Simulation summary

Formula  Space group  System  Method  Net magnetic moment [μB per atom]  experiment
ZnO  No. 62  -  r2SCAN+rVV10  0.00  ZnO (P63mc): saturation moment per atom = 0.0045 μB (298 K, defect-induced magnetism, 480 nm thick film, maximum versus thickness; bulk is diamagnetic, SQUID magnetometry)
Bi2CuMnSe5  No. 36  -  r2SCAN+rVV10  0.44  -
AgCu2O4  No. 14  -  r2SCAN  0.11  -
TaNbMnB4  Imm2  -  r2SCAN  0.36  -
Ba2CrN3  No. 63  -  r2SCAN  0.00  -
ZrMnGe  P-62m  -  r2SCAN  0.96  -
Ca10Al6Ge9  No. 166  -  r2SCAN  0.00  -
Bi7CoSb24S48  No. 1  -  r2SCAN+rVV10  0.00  -
Sr6In5  No. 71  -  r2SCAN  0.08  -
MgVO3  No. 63  +2.4% biaxial strain in the (100) plane, other dimensions held  CAM-B3LYP  0.20  -
C12H44Cl2MnN8O10  No. 2  -  r2SCAN+U+rVV10  0.06  -
Fr2MoI6  No. 225  -  r2SCAN+U+rVV10  0.00  -
tetragonal spinel FeCr2O4  -  -  r2SCAN+U  0.29  FeCr2O4 (spinel, Fd-3m): saturation moment per atom = 0.12 μB (4 K)
CsAlTe3  No. 14  -  r2SCAN  0.00  -
BaHg2F8  No. 5  -  r2SCAN  0.00  -
GeVSe4  P2/m  -  r2SCAN+rVV10  0.00  -